DFT results

Calculations on Bi_{Nb} in tetragonal Nb9VO25 (I-4, no. 82) with r2SCAN, against HSE06's band edges yield a defect donor level below the conduction band edge of 2.19 eV and a min(E_T − E_V, E_C − E_T) for the deepest defect level of 1.57 eV.
With DFT-r2SCAN, we obtain for Sc3Cu2Al4 (C2/m) a ⟨V_Bader⟩(Sc) of 11.8 Å³, a ⟨V_Bader⟩(Cu) of 23.6 Å³ and a ⟨V_Bader⟩(Al) of 18.5 Å³.
With DFT-r2SCAN, we obtain for tetragonal BaAg2S2 (I4/mmm, no. 139) a ⟨V_Bader⟩(Ag) of 18.6 Å³, a ⟨V_Bader⟩(Ba) of 26.4 Å³ and a ⟨V_Bader⟩(S) of 25.1 Å³.
With PBEsol+DMFT, we obtain for tetragonal TiAu2 (I4/mmm, no. 139) a largest local d moment surviving at long times in the paramagnet of 0.416 μ_B and an instantaneous d-shell moment (maximum over sites) of 1.686 μ_B.
Calculations on orthorhombic ZrNb2C2 (Immm, no. 71) with MS1 yield a DOS near E_F (about ±0.2 eV) of 0.295 states/eV per atom.
Calculations on tetragonal platinum monoboride (I4/mmm, no. 139) with DFT-r2SCAN yield an unscreened Drude plasma frequency ħω_p of 3.56 eV, a smallest principal value of unscreened ħω_p of 2.52 eV, a first (lowest) plasmon energy of 17.89 eV, a percentage of solar radiation absorbed by an opaque slab of 57 %, a daylight transmission at 10 nm thickness of 32 % and a hyperbolic bandwidth of 0.00 eV.
With r2SCAN+rVV10, we obtain for orthorhombic BaCaMnS3 (Cmcm, no. 63) a highest spin moment in any atom-centred sphere of 4.01 μ_B.
With DFT-r2SCAN, we obtain for orthorhombic HfRhPb (Pnma, no. 62) (fixed HfRhGe cell) a bulk modulus B_0 of 296 GPa.
With DFT-r2SCAN, we obtain for tetragonal ReGaGe (I4mm, no. 107) an abs(C_Q) for Ga of 18.6 MHz, a Ga NQR frequency ν_NQR (highest line) of 9.31 MHz, a Ge-site V_zz of -0.94 ×10²¹ V/m², an EFG asymmetry (Ge) of 0.00, an abs(C_Q) for Ge of 4.47 MHz and a Ge NQR frequency ν_NQR (highest line) of 0.745 MHz.
With mBEEF, we obtain for orthorhombic germanium(II) telluride (Pmma, no. 51) a power reflection coefficient at 589 nm of 26.36 %, an optical constant n at 589 nm of 3.063, an extinction coefficient κ (λ = 589 nm) of 0.359, an optical constant n at 193 nm of 1.083 and an extinction coefficient κ (λ = 193 nm) of 1.947. Experimentally, GeTe (distorted rock-salt, R3m) has a refractive index of 6 (electronic part, low-frequency (long-wavelength) limit).
With DFT-r2SCAN, we obtain for ZrTi2Ni9 (R-3m) a compressive thermal stress along a per unit temperature rise in a fixed cell at room temperature of 5.8 MPa/K, a compressive thermal stress along b per unit temperature rise in a fixed cell at room temperature of 5.8 MPa/K and a c-axis thermal pressure coefficient at room temperature of 6.3 MPa/K.
Calculations on rhombohedral Mg2HgO3 (R-3m, no. 166) with DFT-r2SCAN yield a calculated smallest direct gap of 2.56 eV.
Calculations on AgBi5S8 (F-43m) with r2SCAN+rVV10 yield a calculated direct band gap with SOC of 1.30 eV.
Calculations on GaAs0.1875Sb0.8125/InAs0.9375Sb0.0625 on GaSb(001) with HSE06 with spin–orbit coupling yield an electron barrier from the first layer into the second layer of -0.625 eV, a hole barrier from the first layer into the second layer of 0.462 eV, a calculated bandgap of the first layer of 0.371 eV and a calculated bandgap of the second layer of 0.208 eV.
Calculations on orpiment (arsenious sulfide) (P21/c, no. 14) with r2SCAN+rVV10 and r2SCAN yield an average longitudinal optical (LO) phonon energy of 33 meV.
Calculations on amorphous tin indium silicon gallium oxide (Sn0.58In0.19Si0.13Ga0.1O1.855) with DFT-r2SCAN (remark: a learned potential made the glass) yield a static k value of 12.226.
With r2SCAN+rVV10 with HSE06 band edges, we obtain for rhombohedral AlF3(01-12) covered by tetragonal ZrO2(100) a hole barrier from the film into the substrate of 7.24 eV and an electron barrier from the substrate into the film of 2.18 eV.
With r2SCAN+rVV10 with HSE06 band edges, we obtain for a vertical WSTe/WSe2 heterostructure of monolayers (remark: this method failed a lab check: barrier for holes) a hole barrier from the bottom layer into the top layer of -0.569 eV.
With DFT-r2SCAN, we obtain for triclinic BaSrAmHfO6 (P-1, no. 2) a magnitude of the Am spin magnetic moment with spin-orbit coupling of 4.35 μ_B and a total spin mag. moment incl. SO coupling of 4.83 μB per formula unit.
With DFT-r2SCAN, we obtain for hexagonal ScAgAl (P-6m2, no. 187) an unscreened Drude plasma frequency ħω_p of 4.87 eV, a smallest principal value of unscreened ħω_p of 4.03 eV, a first (lowest) plasmon energy of 12.54 eV, a plasmonic quality factor −ε_1/ε_2 at 633 nm of 0.49, a percentage of solar radiation absorbed by an opaque slab of 42 % and a daylight transmission at 10 nm thickness of 37 %.
With r2SCAN+rVV10, we obtain for tetragonal CsLiCl2 (P4/nmm, no. 129) a ⟨V_Bader⟩(Cs) of 36.9 Å³, a ⟨V_Bader⟩(Li) of 3.7 Å³ and a ⟨V_Bader⟩(Cl) of 34.3 Å³.
With DFT-HSE06, we obtain for the S 2p3/2 XPS peak of zirconium sulfocarbide MAX phase an electron binding energy with the Fermi level taken as zero of 162.58 eV.
With DFT-r2SCAN, we obtain for LiMg2TcN4 (Pmn21) an atomic volume of 12.5 A^3/atom.
With r2SCAN+rVV10, we obtain for the (0001) surface of NaNbO2 (P63/mmc) an E_surf of 1.32 J/m2.